Computed values

When Ba2Pd(AsO4)2 [C2/m] (absolute temperature 600 K) is calculated with DFT (r2SCAN), the phonon frequency below which 50% of the heat is carried is 42 1/cm and the phonon frequency below which 90% of the heat is carried is 267 1/cm.
When Gd3GaO6 [Cmc21] is calculated with derived from displacements and Berry phases for the dielectric response (r2SCAN), the lowest polar transverse optical phonon frequency ωTO is 111 1/cm.
When Sr4Se3S [R-3m] is calculated with r2SCAN and r2SCAN+rVV10, the clamped-ion dielectric permittivity ε(∞) is 4.62, the phonon contribution to the static permittivity is 5.56, the refractive index (RI) is 2.15, the Δn is 0.003, the sub-bandgap reflectance is 0.133 and the electronic part of the polarisability (αel) is 30.9 Å³ per formula unit.
We ran HSE06 + spin-orbit coupling on Ba5Sb2O2 [P4/mmm] and found that its intrinsic a-axis conductivity per unit relaxation time (σa/τ) at T = 600 K is 0.0028 ×10¹⁸ per Ω m s, its intrinsic a-axis conductivity per unit relaxation time (σa/τ) at T = 900 K is 0.046 ×10¹⁸ per Ω m s, its undoped electrical conductivity over relaxation time along the c axis at 600 K is 0.0037 ×10¹⁸ per Ω m s and its undoped electrical conductivity over relaxation time along the c axis at 900 K is 0.066 ×10¹⁸ per Ω m s.
We ran DFT (r2SCAN) on the (111) surface of ZrMnPd6 [P4/mmm] and found that its surface energy γ is 1.83 J m-2.
When the point defect H_i in CuNbO3 [C2/m] is calculated with r2SCAN with HSE06 band edges, the (1+/0) CTL above the VBM is 1.74 eV and the donor ionization energy (1+/0) is 0.47 eV.
We ran r2SCAN + spin-orbit coupling on negative charge carriers (e⁻) in SrHI [P4/nmm] and found that its Seebeck coefficient (1e+18 cm⁻³ doping, 300 K) is -485 μV/K, its Seebeck coefficient (1e+19 cm⁻³ doping, 300 K) is -292 μV/K, its Seebeck coefficient (1e+20 cm⁻³ doping, 300 K) is -125 μV/K and its Seebeck coefficient (1e+21 cm⁻³ doping, 300 K) is -40 μV/K.
We ran DFT (r2SCAN) on Cs2TiSe3 [Cmcm] and found that its net magnetic moment μ is 0.00 Bohr magnetons per atom.
When Ba3Pd7In2 [R-3m] is calculated with DFT (r2SCAN), the bulk elastic modulus is 77 GPa.
When K2NaAs [P63/mmc] is calculated with r2SCAN+rVV10 shifted to the HSE06 gap, the n(E ⊥ c) at 589 nm is 3.05 and the nc(589 nm) is 3.17.
When L21 YCu2In is calculated with DFT (r2SCAN), the intrinsic resistivity at 300 K is 17.0 μΩ-cm.
We ran DFT (r2SCAN) on Sc3Co2Cu [P4/mmm] and found that its ρλ product along the least favorable axis is 14.1 ×10⁻¹⁶ Ω m² and its charge-current spin polarization Pj is 60 %.
We ran r2SCAN+U on CsMnP6O18 [P-1] and found that its magnitude of the Mn quadrupole coupling constant is 23.3 MHz and its highest NQR transition frequency for Mn is 6.82 MHz.
We ran DFT (r2SCAN) on matlockite-type CaClF (absolute temperature 600 K) and found that its κ-weighted median phonon group velocity for transport along the least conductive direction is 1.8 km s⁻¹ and its median τ of heat-carrying phonons along the direction of lowest κ is 0.99 ps.
When BaMg2PtIn [I4mm] is calculated with DFT (r2SCAN), the electric field gradient Vzz at Ba is 6.82 ×10²¹ V/m², the ηQ(Ba) is 0.00, the magnitude of the Ba quadrupole coupling constant is 38.9 MHz, the highest NQR transition frequency for Ba is 19.5 MHz, the electric field gradient Vzz at Mg is -0.84 ×10²¹ V/m² and the ηQ(Mg) is 0.89.
We ran r2SCAN+rVV10 on GaSn4Te5 [Immm] and found that its electric field gradient Vzz at Ga is -0.31 ×10²¹ V/m², its ηQ(Ga) is 0.51, its magnitude of the Ga quadrupole coupling constant is 1.28 MHz and its highest NQR transition frequency for Ga is 0.666 MHz.